First-principles data

Task: estimate the r2SCAN result for Zr$_{2}$HgIn$_{3}$ (space group Cmmm).
Answer: unit-cell volume (12 atoms) 262.7 Å³

Task: estimate the r2SCAN+rVV10 result for Ga(NH$_{2}$)F$_{2}$ (space group C2/m).
Answer: unit-cell volume 249.8 Å³ and number of atoms in the cell 24

Task: estimate the r2SCAN+rVV10 result for Tb(SeO$_{3}$)Cl (space group Pnma).
Answer: unit-cell volume 437.8 Å³ and number of formula units Z 4

Q: What does r2SCAN give for dinickel boride (space group Pnma)?
A: The unit-cell volume is 104.0 Å³ and the number of formula units Z is 4.

Task: estimate the PBEsol result for Al$_{3}$Ga$_{2}$P$_{3}$As$_{2}$ (space group R3m).
Answer: unit-cell volume (hexagonal axes, 30 atoms) 638.8 Å³

Task: estimate the r2SCAN result for ScNiSi$_{2}$ (space group Cmcm).
Answer: unit-cell volume (Z = 4) 224.6 Å³

Q: What does HSE12s give for In$_{3}$AlNSb$_{3}$ (space group Amm2)?
A: The unit-cell volume is 444.1 Å³ and the number of atoms in the cell is 16.

Task: estimate the r2SCAN+rVV10 result for MgHgCd$_{2}$S$_{4}$ (space group I$\bar{4}$2m).
Answer: unit-cell volume 391.7 Å³, number of formula units Z 2 and volume per atom 24.48 Å³

Q: What does PET-MAD-S 1.6 (machine-learned potential) give for ordered Ta$_{0.5}$Nb$_{0.5}$Al$_{3}$ (space group C2/m)?
A: The unit-cell volume is 752.8 Å³ and the number of atoms in the cell is 48.

Q: What does rev-vdW-DF2 give for Ti$_{4}$SnS$_{7}$Se$_{3}$ (space group P3m1)?
A: The unit-cell volume (15 atoms) is 308.0 Å³ and the volume per atom is 20.54 Å³.

Task: estimate the r2SCAN result for icosahedral boron arsenide (B$_{6}$As).
Answer: unit-cell volume (hexagonal axes, Z = 6) 387.2 Å³

Task: estimate the PBEsol result for In2BiSe (space group Cmmm).
Answer: unit-cell volume (8 atoms) 218.0 Å³

Task: estimate the r2SCAN result for Ba$_{3}$CaIr$_{2}$O$_{9}$ (space group P$\bar{3}$m1).
Answer: unit-cell volume (Z = 1) 210.6 Å³

Q: What does PET-MAD-S 1.6 (machine-learned potential) give for Na2AlI3 (space group Immm)?
A: The unit-cell volume (Z = 2) is 411.5 Å³.

Q: What does r2SCAN+D3(BJ) give for NbS2 (space group C2/m) (remark: doubtful: the cell's symmetry or starting geometry may have kept it from a lower structure)?
A: The unit-cell volume (6 atoms) is 115.3 Å³ and the volume per atom is 19.21 Å³.

Q: What does r2SCAN give for La$_{2}$Cu$_{2}$Al (space group P4/mbm)?
A: The unit-cell volume is 232.0 Å³ and the number of atoms in the cell is 10.